{"compound": "Y2BiInS6", "space_group": "Ibca", "method": "DFT (r2SCAN)", "ρ [g/cm^3]": 4.50, "energy relative to competing phases [meV per atom]": 52, "cohesive energy [eV per atom]": 4.52}
{"compound": "LiCuZnTe2(112) surface", "space_group": "No. 115", "method": "DFT (r2SCAN)", "surface IP [eV]": 4.42}
{"compound": "AgPuF6", "space_group": "No. 148", "method": "r2SCAN+U", "magnetic moment per atom [μB/atom]": 0.38}
{"compound": "Sr11InSb9", "space_group": "No. 45", "method": "r2SCAN+rVV10", "upper bound on the polarization switching barrier [meV per atom]": 100, "upper bound on the polar well depth [meV per atom]": 100, "ideal polarisation reversal field (upper limit) [MV/cm]": 46.7, "total-energy difference E(nonpolar reference) − E(polar) [meV per atom]": 100}
{"compound": "FeCo2Sn", "space_group": "No. 123", "system": "-0.8% (001) biaxial strain", "method": "MACE-MPA-0 (machine-learned potential)", "V/N [A^3/atom]": 13.3}
{"compound": "zircon LuVO4", "system": "missing vanadium atom (Va(V))", "method": "hybrid DFT (HSE06)", "remark": "further charges may be stable", "(−3/−5) thermodynamic transition level above the valence band edge [eV]": 4.20, "(−3/−5) thermodynamic transition level below the conduction band edge [eV]": 0.28}
{"compound": "Na2Pb3HfS6", "space_group": "No. 12", "method": "DFT (r2SCAN)", "V/N [A^3/atom]": 23.9}
{"compound": "AcOBr(101) surface", "space_group": "No. 129", "system": "11.1-Å-thick slab", "method": "r2SCAN+D3(BJ)-ATM", "surface IP [eV]": 4.37}